Simulation summary

Within r2SCAN, AsDyTe [Pnma] is found to have a bulk modulus K of 71 GPa.